1. AuCoSe$_{2}$ (P6$_{3}$/mmc): r2SCAN mean Bader charge (Co) 0.61 e, mean Bader charge (Au) 0.04 e, mean Bader charge (Se) -0.33 e
2. Cs2TlPO4 (Imm2): r2SCAN formation energy -2.15 eV/atom
3. Ca2Pd3Ge (R-3m): SCAN+rVV10 volume 18.3 Å³/atom
4. F$_{9}$MnRb$_{3}$Zn$_{2}$ (P$\bar{3}$m1): HSE06 sizes of the largest moments within atomic spheres (Mn) 4.28 μB
5. AlGaNiO$_{4}$ (Imma): r2SCAN+U vibrational free energy (50 K) 78 meV/atom, vibrational free energy (100 K) 78 meV/atom, vibrational free energy (200 K) 72 meV/atom, vibrational free energy (298 K) 61 meV/atom, vibrational free energy (600 K) -8 meV/atom, vibrational free energy (1000 K) -154 meV/atom
6. ordered Sc$_{0.2}$In$_{0.6}$Ga$_{0.2}$N (R3m): r2SCAN volume 14.5 Å³/atom
7. As$_{2}$Ca$_{2}$Zn (Cmc2$_{1}$), T/K = 600: r2SCAN lattice thermal conductivity (a) 1.8 W/(m K), lattice thermal conductivity (b) 0.91 W/(m K), lattice thermal conductivity (c) 1.2 W/(m K)
8. Lu3AlO6 (R-3), (11-20) surface: r2SCAN surface energy 1.65 J/m2
9. Al$_{7}$Cu$_{10}$ (C2/m): r2SCAN mean Bader charge (Cu) -1.08 e, mean Bader charge (Al) 1.54 e
10. Pt$_{3}$Yb$_{5}$ (P6$_{3}$/mcm): r2SCAN mean Bader charge (Yb) 1.24 e, mean Bader charge (Pt) -2.07 e
11. AgO$_{8}$S$_{2}$V (R$\bar{3}$): r2SCAN+U energy above hull 7 meV/atom, density 4.12 g/cm³
12. BaBr$_{15}$Cs$_{2}$O$_{3}$Ta$_{6}$ (P$\bar{3}$1c): r2SCAN+rVV10 field gradient Vzz (O) 2.12 ×10²¹ V/m², field gradient's asymmetry (O) 0.14, quadrupole coupling size (O) 1.31 MHz, highest NQR line (O) 0.393 MHz
13. Cu2MgSiSe2S2 (Fmm2), P on Si's site: r2SCAN with HSE06 band edges transition level above valence band (+1/0) 1.37 eV, transition level below conduction band (+1/0) 1.04 eV, transition level above valence band (0/-1) 1.61 eV, transition level below conduction band (0/-1) 0.80 eV
14. ZrCuSiAs-type AsLaOZn, point defect Al$_{Zn}$: r2SCAN with HSE06 band edges transition level above valence band (+1/0) 1.30 eV, transition level below conduction band (+1/0) 0.01 eV
15. AgBiP$_{2}$S$_{6}$ (P$\bar{1}$): r2SCAN+rVV10 mean on site force constant (Ag) 40 N/m, mean on site force constant (Bi) 78 N/m, mean on site force constant (P) 364 N/m, mean on site force constant (S) 146 N/m
16. Ag$_{2}$CuY (Cmcm): r2SCAN shear modulus 34.5 GPa, Young's modulus 92.3 GPa, Poisson ratio 0.34, density 8.10 g/cm³, hydrostatic bulk modulus 94.0 GPa, universal anisotropy index 0.37